Computed values

With r2SCAN, quasi-harmonic to first order, at constant pressure, with the electrons' part, if any, we obtain for δ′-Ti$_2$N (I4$_1$/amd, no. 141) a r2SCAN isobaric heat capacity at room temperature of 58.8 J/(mol K).

Calculations on InSb$_2$Te (C2/m, no. 12) with r2SCAN+rVV10 yield an E above hull of 90 meV/atom, a cohesive energy (E$_{coh}$) of 2.82 eV atom⁻¹, a total DOS at the Fermi energy of 0.36 per eV per atom, a bare Sommerfeld coefficient of 3.40 mJ/(mol K²), a ρ$_{calc}$ of 6.81 g/cm^3 and a formation energy E$_f$ calculated with spin–orbit coupling (SOC) of -0.128 eV atom⁻¹.

Calculations on GaCrY$_2$C (P4/mmm, no. 123) with DFT (r2SCAN) yield an E above hull of 52 meV/atom, a cohesive energy (E$_{coh}$) of 4.89 eV atom⁻¹, a total DOS at the Fermi energy of 0.45 per eV per atom, a bare Sommerfeld coefficient of 5.35 mJ/(mol K²) and a ρ$_{calc}$ of 5.37 g/cm^3.

Calculations on AlMo$_6$Ge (Pm-3, no. 200) with DFT-PBEsol yield an α$_V$/3 (300 K) of 5.977 ppm/K, a Grüneisen parameter at room temperature of 1.735, a heat capacity at room temperature under constant pressure of 185.60 J/(mol K) and an entropy S at T = 298.15 K of 213.60 J/(mol K).